Simulation summary

Formula & Space group & Case & Method & Result \\
\hline
NiCoMnS3 & P21/m & - & r2SCAN+rVV10 & net magnetic moment of the monolayer 0.30 μB per formula unit; out-of-plane distance between a layer's outermost nuclei 3.03 Å; bulk interlayer spacing 5.68 Å; shortest interatomic distance between layers 3.46 Å \\
ZrMnSe4 & C2/m & - & r2SCAN+rVV10 & net magnetic moment of the monolayer 3.02 μB per formula unit; out-of-plane distance between a layer's outermost nuclei 3.12 Å; bulk interlayer spacing 6.07 Å; shortest interatomic distance between layers 3.58 Å \\
NpNa3I7 & Cm & - & r2SCAN+rVV10 & net magnetic moment of the monolayer 3 μB per formula unit; bulk interlayer spacing 6.74 Å; shortest interatomic distance between layers 4.20 Å \\
VS2 & P6_3/mmc & layer: kind 1 of 2 & r2SCAN+rVV10 & net magnetic moment of the monolayer 1 μB per formula unit; out-of-plane distance between a layer's outermost nuclei 2.86 Å; layer strain upon isolation from the bulk 1.4 %; bulk interlayer spacing 5.90 Å; shortest interatomic distance between layers 3.51 Å \\